First-principles data

ScTi<sub>2</sub>VC<sub>4</sub> in R-3m
functional: r²SCAN
net spin moment: 0.0 μB per atom

Tl<sub>3</sub>MoCl<sub>5</sub> in C2
functional: r2SCAN+U+rVV10
net spin moment: 0.0 μB per atom